Formula & Symmetry & Method & Result \\
\hline
TaCu & Pm$\bar{3}$m, No. 221 & SG4 & volume of the unit cell 29.40 Å³; number of atoms in the cell 2 \\
Tl$_2$SiO$_3$ & C2/m, No. 12 & r2SCAN+rVV10 & volume of the unit cell 421.9 Å³; number of atoms in the cell 24 \\
Ru4AlSi3 & P4/mmm & r²SCAN & volume of the unit cell (8 atoms) 100.2 Å³ \\
Fe$_4$Cd$_3$Ge & P4/mmm, No. 123 & PET-OMat-S (machine-learned potential) & volume of the unit cell (8 atoms) 121.8 Å³ \\
NaUO$_3$F & R3m, No. 160 & r2SCAN+rVV10 & volume of the unit cell (hexagonal axes, 18 atoms) 226.4 Å³; volume per atom 12.58 Å³ \\
KTi7C26S14 & P3 & r2SCAN+rVV10 & volume of the unit cell 766.1 Å³; number of formula units Z 1 \\
HgZnSe$_2$ & Cm, No. 8 & Stillinger-Weber (force field) & volume of the unit cell 202.2 Å³; number of formula units Z 2; volume per atom 25.27 Å³ \\
CuAlTeS & Cc, No. 9 & r2SCANh & volume of the unit cell 359.4 Å³; number of atoms in the cell 16 \\
SrMg2(PO4)2 & P-3 & r²SCAN & volume of the unit cell 185.6 Å³; number of atoms in the cell 13 \\
Mg$_5$CdO$_6$ & C2/m, No. 12 & PBE & volume of the unit cell 247.7 Å³; number of atoms in the cell 24 \\
Lu$_4$HfTl$_3$ & I4/mcm, No. 140 & r²SCAN & volume of the unit cell (32 atoms) 808.0 Å³ \\
Hf2WO6F2 & Cmm2 & r²SCAN & volume of the unit cell (22 atoms) 285.1 Å³ \\